Simulation summary

According to r²SCAN+SOC, ThBi (space group P63/mmc) (remark: without LO-TO splitting) has a highest Γ-point phonon frequency of 118 cm⁻¹.